| Crystal | Symmetry | Functional | Result |
|---|---|---|---|
| ruthenium iridium oxide RuIr$_{3}$O$_{8}$ | #148 | AM05 | volume of the conventional unit cell (hexagonal axes) 343.8 Å³; number of formula units Z 3; volume per atom 9.550 Å³ |
| CsCl-type NiMn | - | DFT-r2SCAN | volume of the conventional unit cell 25.00 Å³; number of formula units Z 1; volume per atom 12.50 Å³ |
| CaMn2Al10 | Cmcm | DFT-r2SCAN | volume of the conventional unit cell 851.2 Å³; number of formula units Z 4; volume per atom 16.37 Å³ |
| BaSeS | #9 | DFT-PBE | volume of the conventional unit cell (Z = 4) 389.2 Å³ |
| (NH$_{4}$)$_{2}$TiCl$_{6}$ | #225 | r2SCAN+rVV10 | volume of the conventional unit cell (68 atoms) 926.2 Å³ |
| W-Mn-Ga compound WMn$_{2}$Ga | #123 | DFT-PBEsol | volume of the conventional unit cell 50.05 Å³; number of formula units Z 1 |
| europium telluride EuTe$_{2}$ | #129 | r2SCAN+rVV10 | volume of the conventional unit cell 185.2 Å³; number of formula units Z 2 |
| MgPd5Zn2 | I4/mmm | DFT-r2SCAN | volume of the conventional unit cell (16 atoms) 233.3 Å³ |